Calculations on tetragonal ScMnCo$_2$C (P4/mmm) with r²SCAN (remark: doubtful) yield an orbital moment of the most magnetic element of 0.023 μB.